Task: estimate the r2SCAN meta-GGA result for Cr6GaAl (Pm-3) (remark: metallic, and in good metals electrons carry most of the heat).
Answer: B/G ratio 1.27, longitudinal speed of sound 5.60 km/s, transverse sound velocity 3.47 km/s, Debye sound velocity v_D 3.83 km/s, Debye temperature 468 K and minimum lattice thermal conductivity κ_min 1.2 W/(m·K)

Q: What does PET-OMat-S (machine-learned potential) give for AlBNP (Pmc21) (+3% biaxial strain in the (001) plane, other dimensions held)?
A: The E_strained − E_unstrained is 22.48 meV per atom and the mean in-plane stress (negative in compression) is 9.460 GPa.

Q: What does HSE06 hybrid DFT give for a Cl-for-O substitution (Cl_O) in glassy HfO (atomic ratio Hf:O = 33.3:66.7) (remark: this method failed its lab check; a learned potential made the glass; the carrier often lies away from the defect)?
A: The σ[ε(+1/0)] over sites, level referenced to the VBM is 0.51 eV, the σ[ε(0/-1)] over sites, level referenced to the VBM is 0.52 eV and the σ[ε(+1/-1)] over sites, level referenced to the VBM is 0.50 eV.

Task: estimate the r2SCAN+rVV10 result for the (010) surface of WMoS4 (Cmm2) (ending in 2 S over WMo, from the bulk band edges).
Answer: E_vac − E_VBM 5.43 eV

Task: estimate the r2SCAN meta-GGA result for Y2Ta4Ga3N3 (C2/c).
Answer: first-neighbor distance r(Ta–N) 2.13 Å, first-neighbor distance r(Y–N) 2.41 Å and shortest Ga–Ga bond length 2.77 Å

Q: What does HSE06 hybrid DFT give for Ba4Ti11O26 (P1)?
A: The optical permittivity ε_opt is 4.49, the optical index n is 2.12, the optical birefringence is 0.130, the sub-bandgap reflectance is 0.129 and the α_el is 68.6 Å³ per formula unit.

Q: What does r2SCAN meta-GGA give for Ba2Mg4InGa3 (P-4m2)?
A: The formation energy from the elements is -0.33 eV/atom.

Q: What does r2SCAN meta-GGA give for Zr2NiAs2 (P63/mmc)?
A: The C11 is 261 GPa, the C12 is 117 GPa, the C13 is 107 GPa, the C33 is 173 GPa and the C44 is 93.2 GPa.